Computed values

W₅Mo₄Cr intermetallic (P4/mmm) was studied in r2SCAN, where its nearest neighbours (W–Cr) equals 2.66 Å and its nearest neighbours (W–Mo) equals 2.72 Å.

MgMo2O4 (Cm) was studied in r2SCAN+U, where its nearest neighbours (Mg–O) equals 1.94 Å and its nearest neighbours (Mo–O) equals 2.05 Å.

Within r2SCAN+U, strontium manganese hafnium oxide (Sr₃Mn₂HfO₉) (P-3m1) is found to have a nearest neighbours (Mn–O) of 1.88 Å, a nearest neighbours (Hf–O) of 2.04 Å and a nearest neighbours (Sr–O) of 2.67 Å.

lanthanum tin carbide (La₆Sn₂C) (Fm-3m) was studied in r2SCAN, where its nearest neighbours (La–C) equals 2.52 Å and its nearest neighbours (La–Sn) equals 3.63 Å.

Sc₈Co₂Bi intermetallic (C2/m) was studied in r2SCAN, where its nearest neighbours (Sc–Co) equals 2.54 Å and its nearest neighbours (Sc–Bi) equals 3.13 Å.

vanadium ruthenium nitride (V₂RuN) (P6₃/mmc) was studied in r2SCAN, where its nearest neighbours (V–N) equals 1.98 Å and its nearest neighbours (V–Ru) equals 2.65 Å.

Within r2SCAN+rVV10, rock-salt TlCl (Fm-3m) is found to have a nearest neighbours (Tl–Cl) of 3.18 Å.

Ca4Rh3C5 (C2/m) was studied in r2SCAN, where its nearest neighbours (C–C) equals 1.28 Å, its nearest neighbours (Rh–C) equals 1.94 Å and its nearest neighbours (Ca–C) equals 2.53 Å.

Within r2SCAN+rVV10, C28H20Br2HgN8O2 (P-1) is found to have a nearest neighbours (Hg–Br) of 2.63 Å.

chromium iridium carbide (Cr₂IrC) (P6₃/mmc) was studied in r2SCAN, where its nearest neighbours (Cr–C) equals 1.98 Å and its nearest neighbours (Cr–Ir) equals 2.67 Å.

LaRhGeSi (P21/m) was studied in r2SCAN, where its nearest neighbours (Rh–Si) equals 2.35 Å, its nearest neighbours (Rh–Ge) equals 2.55 Å and its nearest neighbours (La–Si) equals 3.09 Å.

Within r2SCAN+rVV10, Ba5SrBi4 (C2/m) is found to have a nearest neighbours (Ba–Bi) of 3.46 Å and a nearest neighbours (Sr–Bi) of 3.59 Å.

TiNbRu₂ intermetallic (Fm-3m) was studied in r2SCAN, where its nearest neighbours (Nb–Ru) equals 2.70 Å and its nearest neighbours (Ti–Ru) equals 2.70 Å.

Within r2SCAN, barium nickel gold germanide (Ba₂NiAu₆Ge) (R-3m) is found to have a nearest neighbours (Ni–Au) of 2.50 Å, a nearest neighbours (Au–Ge) of 2.52 Å and a nearest neighbours (Ba–Au) of 3.54 Å.

Within r2SCAN+U, LiCoMnO4 (Imma) is found to have a nearest neighbours (Mn–O) of 1.89 Å, a nearest neighbours (Co–O) of 1.91 Å and a nearest neighbours (Li–O) of 1.92 Å.

Ti6O2N (P-31m) was studied in r2SCAN, where its nearest neighbours (Ti–N) equals 2.06 Å and its nearest neighbours (Ti–O) equals 2.11 Å.

Within r2SCAN+rVV10, Am2AtBr3 (P63mc) is found to have a nearest neighbours (Am–Br) of 3.00 Å and a nearest neighbours (Am–At) of 3.31 Å.

Within r2SCAN, Sc₂TaCo₉ intermetallic (R-3m) is found to have a nearest neighbours (Co–Co) of 2.36 Å, a nearest neighbours (Ta–Co) of 2.74 Å and a nearest neighbours (Sc–Co) of 2.75 Å.

Within r2SCAN+rVV10, C15H16N2 (P-1) is found to have a nearest neighbours (H–N) of 1.03 Å, a nearest neighbours (C–H) of 1.08 Å, a nearest neighbours (C–N) of 1.29 Å and a nearest neighbours (C–C) of 1.39 Å.

Within r2SCAN+rVV10, BrHINp (R3m) is found to have a nearest neighbours (Np–H) of 2.33 Å, a nearest neighbours (Np–Br) of 3.01 Å and a nearest neighbours (H–I) of 3.16 Å.

ScHf₅Zr₂ intermetallic (Fmm2) was studied in r2SCAN, where its nearest neighbours (Hf–Hf) equals 3.13 Å, its nearest neighbours (Hf–Zr) equals 3.14 Å and its nearest neighbours (Sc–Hf) equals 3.14 Å.

lanthanum iron rhodium phosphide (LaFeRhP₂) (I-4m2) was studied in r2SCAN, where its nearest neighbours (Fe–P) equals 2.31 Å, its nearest neighbours (Rh–P) equals 2.31 Å and its nearest neighbours (La–P) equals 3.22 Å.

Pd₂Ag₂Au₇ intermetallic (Immm) was studied in r2SCAN, where its nearest neighbours (Pd–Au) equals 2.74 Å and its nearest neighbours (Ag–Au) equals 2.82 Å.

Within r2SCAN, Ba₂ZnGa₃ intermetallic (Cm) is found to have a nearest neighbours (Ga–Ga) of 2.73 Å, a nearest neighbours (Zn–Ga) of 2.79 Å, a nearest neighbours (Ba–Ga) of 3.28 Å and a nearest neighbours (Ba–Zn) of 3.29 Å.

BaAg₂Au₃ intermetallic (Cmcm) was studied in r2SCAN, where its nearest neighbours (Ag–Au) equals 2.77 Å, its nearest neighbours (Au–Au) equals 2.80 Å and its nearest neighbours (Ba–Au) equals 3.40 Å.

Within r2SCAN, lanthanum gallium zirconium oxide (La₃Ga₅ZrO₁₄) (P321) is found to have a nearest neighbours (Ga–O) of 1.80 Å, a nearest neighbours (Zr–O) of 2.10 Å and a nearest neighbours (La–O) of 2.43 Å.

Within r2SCAN, RbCoNp2S4 (Cmcm) is found to have a nearest neighbours (Co–S) of 2.32 Å, a nearest neighbours (Np–S) of 2.76 Å and a nearest neighbours (Rb–S) of 3.30 Å.

calcium rhodium platinum silicide (Ca₂Rh₃PtSi₄) (P-4m2) was studied in r2SCAN, where its nearest neighbours (Rh–Si) equals 2.41 Å, its nearest neighbours (Pt–Si) equals 2.44 Å and its nearest neighbours (Ca–Rh) equals 3.11 Å.

Within r2SCAN+rVV10, AlGeSe₃ (P-31m) is found to have a nearest neighbours (Ge–Ge) of 2.33 Å, a nearest neighbours (Ge–Se) of 2.36 Å and a nearest neighbours (Al–Se) of 2.61 Å.

Within r2SCAN, Na₂O₆PtTe (P-31c) is found to have a nearest neighbours (Te–O) of 1.96 Å, a nearest neighbours (Pt–O) of 2.01 Å and a nearest neighbours (Na–O) of 2.27 Å.

Within r2SCAN+U, ytterbium tungsten fluoride (YbWF₆) (P-1) is found to have a nearest neighbours (W–F) of 2.04 Å and a nearest neighbours (Yb–F) of 2.17 Å.

thallium lead actinium bromide (TlPb₂AcBr₈) (P2/m) was studied in r2SCAN+rVV10, where its nearest neighbours (Pb–Br) equals 2.95 Å, its nearest neighbours (Ac–Br) equals 3.02 Å and its nearest neighbours (Tl–Br) equals 3.23 Å.